Simulation summary

At the DFT (r2SCAN) level, monoclinic WMoO$_6$ [C2/m] shows a cell volume V of 209.0 Å³ and a number of formula units Z of 2.

At the MACE-MPA-0 (machine-learned potential) level, trigonal Hg$_3$Zn$_5$S$_5$Se$_3$ [P3m1] shows a unit cell volume (16 atoms) of 381.9 Å³.

According to DFT (r2SCAN), Mn4Rh4Pt5 [I4/m] has a unit-cell volume (26 atoms) of 374.9 Å³.

At the DFT (r2SCAN) level, BeCd3S4 [I-42m] shows a unit cell volume (16 atoms) of 352.8 Å³.